Simulation summary

According to HSE06+SOC, hole-type charge carriers in niobium oxide phosphate (Pna2_1) has a maximum power factor divided by relaxation time at 300 K of 13 ×10¹⁰ W/(m K² s), a maximum power factor divided by relaxation time at 600 K of 19 ×10¹⁰ W/(m K² s) and a maximum power factor divided by relaxation time at 900 K of 23 ×10¹⁰ W/(m K² s). According to HSE06+SOC, conduction electrons in NASICON-type magnesium titanium phosphate (remark: The electrons are so heavy that they may hop rather than move in bands, which the calculation assumes) has a maximum power factor divided by relaxation time at 300 K of 2.6 ×10¹⁰ W/(m K² s), a maximum power factor divided by relaxation time at 600 K of 3.4 ×10¹⁰ W/(m K² s) and a maximum power factor divided by relaxation time at 900 K of 3.5 ×10¹⁰ W/(m K² s). According to HSE06+SOC, conduction electrons in γ-tantalum oxide nitride has a maximum power factor divided by relaxation time at 300 K of 12 ×10¹⁰ W/(m K² s), a maximum power factor divided by relaxation time at 600 K of 31 ×10¹⁰ W/(m K² s) and a maximum power factor divided by relaxation time at 900 K of 47 ×10¹⁰ W/(m K² s). At the HSE06+SOC level, hole-type charge carriers in magnesium metagermanate (P2_1/m) shows a maximum power factor divided by relaxation time at 300 K of 23 ×10¹⁰ W/(m K² s), a maximum power factor divided by relaxation time at 600 K of 33 ×10¹⁰ W/(m K² s) and a maximum power factor divided by relaxation time at 900 K of 35 ×10¹⁰ W/(m K² s). According to HSE06+SOC, conduction electrons in CuBSeS (Cc) has a maximum power factor per unit relaxation time (PF/τ) for Seebeck magnitudes ≥ 100 μV/K at 300 K of 2.7 ×10¹⁰ W/(m K² s) and a maximum power factor per unit relaxation time (PF/τ) for Seebeck magnitudes ≥ 100 μV/K at 600 K of 12 ×10¹⁰ W/(m K² s). At the HSE06+SOC level, conduction electrons in silver scandium hafnium sulfide (AgScHfS4) (Imma) shows a maximum power factor divided by relaxation time at 300 K of 7.8 ×10¹⁰ W/(m K² s), a maximum power factor divided by relaxation time at 600 K of 26 ×10¹⁰ W/(m K² s) and a maximum power factor divided by relaxation time at 900 K of 48 ×10¹⁰ W/(m K² s). According to HSE06+SOC, conduction electrons in Ge2Ta2O7 (Cmc2_1) has a maximum power factor divided by relaxation time at 300 K of 4.8 ×10¹⁰ W/(m K² s), a maximum power factor divided by relaxation time at 600 K of 11 ×10¹⁰ W/(m K² s) and a maximum power factor divided by relaxation time at 900 K of 18 ×10¹⁰ W/(m K² s). At the HSE06 level, conduction electrons in intermetallic DyCuPb (P6_3mc) shows a maximum power factor divided by relaxation time at 300 K of 1.5 ×10¹⁰ W/(m K² s), a maximum power factor divided by relaxation time at 600 K of 6.0 ×10¹⁰ W/(m K² s) and a maximum power factor divided by relaxation time at 900 K of 12 ×10¹⁰ W/(m K² s). According to HSE06+SOC, hole-type charge carriers in zirconium nickel germanide (Zr3Ni4Ge4) (Immm) has a maximum power factor divided by relaxation time at 300 K of 4.5 ×10¹⁰ W/(m K² s), a maximum power factor divided by relaxation time at 600 K of 8.7 ×10¹⁰ W/(m K² s) and a maximum power factor divided by relaxation time at 900 K of 8.6 ×10¹⁰ W/(m K² s). At the HSE06+SOC level, conduction electrons in strontium magnesium bismuth antimonide (SrMg2BiSb) (P3m1) shows a maximum power factor divided by relaxation time at 300 K of 16 ×10¹⁰ W/(m K² s), a maximum power factor divided by relaxation time at 600 K of 43 ×10¹⁰ W/(m K² s) and a maximum power factor divided by relaxation time at 900 K of 70 ×10¹⁰ W/(m K² s). According to HSE06+SOC, electrons in Ba2As6O11 (P1) has a maximum power factor divided by relaxation time at 300 K of 8.5 ×10¹⁰ W/(m K² s), a maximum power factor divided by relaxation time at 600 K of 11 ×10¹⁰ W/(m K² s) and a maximum power factor divided by relaxation time at 900 K of 12 ×10¹⁰ W/(m K² s). At the r2SCAN+SOC level, conduction electrons in potassium gold tin sulfide (K2Au2SnS4) (P-1) shows a maximum power factor divided by relaxation time at 300 K of 3.6 ×10¹⁰ W/(m K² s), a maximum power factor divided by relaxation time at 600 K of 9.4 ×10¹⁰ W/(m K² s) and a maximum power factor divided by relaxation time at 900 K of 15 ×10¹⁰ W/(m K² s). At the r2SCAN+SOC level, holes in MgZnSeS (P3m1) shows a maximum power factor per unit relaxation time (PF/τ) for Seebeck magnitudes ≥ 100 μV/K at 300 K of 5.7 ×10¹⁰ W/(m K² s). At the r2SCAN+SOC level, conduction electrons in ordered Hf0.5Ti0.5O2 (I-4m2) shows a maximum power factor divided by relaxation time at 300 K of 10 ×10¹⁰ W/(m K² s), a maximum power factor divided by relaxation time at 600 K of 21 ×10¹⁰ W/(m K² s) and a maximum power factor divided by relaxation time at 900 K of 29 ×10¹⁰ W/(m K² s). At the r2SCAN+SOC level, conduction electrons in potassium copper sulfide (KCuS) (Pnma) shows a maximum power factor divided by relaxation time at 300 K of 4.8 ×10¹⁰ W/(m K² s), a maximum power factor divided by relaxation time at 600 K of 15 ×10¹⁰ W/(m K² s) and a maximum power factor divided by relaxation time at 900 K of 30 ×10¹⁰ W/(m K² s). At the r2SCAN+SOC level, conduction electrons in tin(II) tungstate (P2_1/c) shows a maximum power factor divided by relaxation time at 300 K of 7.8 ×10¹⁰ W/(m K² s), a maximum power factor divided by relaxation time at 600 K of 12 ×10¹⁰ W/(m K² s) and a maximum power factor divided by relaxation time at 900 K of 15 ×10¹⁰ W/(m K² s).